Simulation summary

1. Rb2InTiI6 [P-1]: HSE06 largest magnitude of the magnetisation integrated over one Ti-centred atomic sphere 0.94 μB
2. BeSe [P42/mnm], +1% uniaxial strain along [001]: HSE06 mean atomic volume 17.9 Å³/atom
3. ZrRuSi/AlGaSb₂(001) stack: r2SCAN interface energy per unit area 1.07 J m-2
4. UCuFrTe₃ [Cmcm]: r2SCAN+rVV10 electron effective mass m* 2.50 m0
5. ordered Mg₀.₇₅Cd₀.₂₅TiN₂ [P1]: r2SCAN electron effective mass m* 1.23 m0
6. YVO4 [Cmcm]: r2SCAN shifted to the HSE06 gap refractive index n along [100] at λ = 589 nm 1.95, real part of the refractive index for E ∥ b at 589 nm 1.97, refractive index for 589 nm light polarised parallel to the c-axis 2.03; vs lab value: YVO4 (I41/amd): refractive index 2.2163 (single crystal, at 632.8 nm, along c); YVO4 (zircon, I41/amd): refractive index 2 (at 589 nm, in the basal plane)
7. PdCaSi₂Ge [I4mm], at the lattice parameters of CaPdGa₂Ge: HISS near-Fermi-level density of states (DOS, window half-width ≈ 0.2 eV) 0.192 states/eV per atom
8. IrLa₂Ba [R3m]: MACE-MPA-0 (machine-learned potential) mean atomic volume 40.8 Å³/atom